DFT results

Formula  Theory  Electron-phonon mass enhancement parameter λ  Mean free path of electrons at 300 K [nm]
W-phase Zn2YMg  DFT (PBEsol)  0.299  11.48